ScRhCuSi<sub>2</sub> (I-4m2, no. 119) / DFT (r2SCAN) / unscreened plasma energy of free electrons 4.87 eV / least unscreened plasma energy over polarisations 4.18 eV / lowest plasmon 17.40 eV / plasmonic quality −ε1/ε2 at 633 nm 0.01 / sunlight absorbed by an opaque piece 41 % / daylight through a 10 nm film 33 %
Sr<sub>2</sub>CaAgN (P4/mmm, no. 123) / r2SCAN+rVV10 / unscreened plasma energy of free electrons 3.36 eV / least unscreened plasma energy over polarisations 3.24 eV / lowest plasmon 6.07 eV / sunlight absorbed by an opaque piece 55 % / daylight through a 10 nm film 62 % / width of hyperbolic range 0.00 eV
NiCu7 (Fm-3m) / DFT (r2SCAN) / unscreened plasma energy of free electrons 6.30 eV / lowest plasmon 10.63 eV / plasmonic quality −ε1/ε2 at 633 nm 0.97 / sunlight absorbed by an opaque piece 25 % / daylight through a 10 nm film 30 % / mean interband ε2 from 800 to 2500 nm 52
Nb<sub>3</sub>WIr<sub>4</sub> (Pmmm, no. 47) / DFT (r2SCAN) / unscreened plasma energy of free electrons 6.70 eV / least unscreened plasma energy over polarisations 6.17 eV / lowest plasmon 13.43 eV / sunlight absorbed by an opaque piece 37 % / daylight through a 10 nm film 14 % / width of hyperbolic range 0.00 eV
Pd8In2Ge (Immm) / DFT (r2SCAN) / unscreened plasma energy of free electrons 4.88 eV / least unscreened plasma energy over polarisations 4.11 eV / plasmonic quality −ε1/ε2 at 633 nm 0.55 / sunlight absorbed by an opaque piece 34 % / daylight through a 10 nm film 29 % / width of hyperbolic range 0.00 eV
W<sub>3</sub>Fe (Cmmm, no. 65) / DFT (r2SCAN) / unscreened plasma energy of free electrons 5.62 eV / least unscreened plasma energy over polarisations 3.29 eV / sunlight absorbed by an opaque piece 37 % / daylight through a 10 nm film 17 % / width of hyperbolic range 0.00 eV / mean interband ε2 from 800 to 2500 nm 47
PdAg<sub>4</sub>Au<sub>3</sub> (C2/m, no. 12) / DFT (r2SCAN) / unscreened plasma energy of free electrons 7.51 eV / least unscreened plasma energy over polarisations 7.22 eV / plasmonic quality −ε1/ε2 at 633 nm 1.3 / sunlight absorbed by an opaque piece 24 % / daylight through a 10 nm film 41 % / width of hyperbolic range 0.00 eV
Mg<sub>2</sub>NiIr<sub>3</sub>Sn<sub>4</sub> (P-4m2, no. 115) / DFT (r2SCAN) / unscreened plasma energy of free electrons 3.64 eV / least unscreened plasma energy over polarisations 3.09 eV / lowest plasmon 15.24 eV / plasmonic quality −ε1/ε2 at 633 nm 0.30 / sunlight absorbed by an opaque piece 40 % / daylight through a 10 nm film 27 %
Ba<sub>2</sub>PdGe<sub>2</sub> (C2/m, no. 12) / DFT (r2SCAN) / unscreened plasma energy of free electrons 2.09 eV / least unscreened plasma energy over polarisations 0.85 eV / lowest plasmon 10.65 eV / sunlight absorbed by an opaque piece 54 % / daylight through a 10 nm film 42 % / width of hyperbolic range 0.00 eV
Mg2PtSi (P63/mmc) / DFT (r2SCAN) / unscreened plasma energy of free electrons 4.62 eV / least unscreened plasma energy over polarisations 2.37 eV / lowest plasmon 16.41 eV / sunlight absorbed by an opaque piece 52 % / daylight through a 10 nm film 26 % / width of hyperbolic range 0.36 eV
Sr<sub>2</sub>Ag<sub>4</sub>In<sub>5</sub> (Immm, no. 71) / DFT (r2SCAN) / unscreened plasma energy of free electrons 4.81 eV / least unscreened plasma energy over polarisations 4.45 eV / lowest plasmon 10.59 eV / plasmonic quality −ε1/ε2 at 633 nm 0.61 / sunlight absorbed by an opaque piece 29 % / daylight through a 10 nm film 23 %
CuAu<sub>2</sub>Ga<sub>2</sub> (Cmc2<sub>1</sub>, no. 36) / DFT (r2SCAN) / unscreened plasma energy of free electrons 5.78 eV / least unscreened plasma energy over polarisations 4.22 eV / lowest plasmon 13.20 eV / plasmonic quality −ε1/ε2 at 633 nm 0.51 / sunlight absorbed by an opaque piece 28 % / daylight through a 10 nm film 19 %
Y3IrZn3 (C2/m) / DFT (r2SCAN) / unscreened plasma energy of free electrons 2.95 eV / least unscreened plasma energy over polarisations 2.07 eV / lowest plasmon 13.21 eV / plasmonic quality −ε1/ε2 at 633 nm 0.30 / sunlight absorbed by an opaque piece 40 % / daylight through a 10 nm film 33 %
ScZr<sub>2</sub>Zn (P4mm, no. 99) / DFT (r2SCAN) / unscreened plasma energy of free electrons 3.04 eV / least unscreened plasma energy over polarisations 1.93 eV / lowest plasmon 14.73 eV / plasmonic quality −ε1/ε2 at 633 nm 0.13 / sunlight absorbed by an opaque piece 42 % / daylight through a 10 nm film 27 %
SrCaCuSe3 (Cmcm) / r2SCAN+rVV10 / unscreened plasma energy of free electrons 1.86 eV / least unscreened plasma energy over polarisations 1.24 eV / lowest plasmon 1.30 eV / width of clear window above plasmon 0.00 eV / sunlight absorbed by an opaque piece 74 % / daylight through a 10 nm film 92 %
Mg<sub>2</sub>Ir<sub>3</sub>In (Cmmm, no. 65) / DFT (r2SCAN) / unscreened plasma energy of free electrons 6.94 eV / least unscreened plasma energy over polarisations 6.81 eV / lowest plasmon 18.39 eV / plasmonic quality −ε1/ε2 at 633 nm 0.10 / sunlight absorbed by an opaque piece 36 % / daylight through a 10 nm film 31 %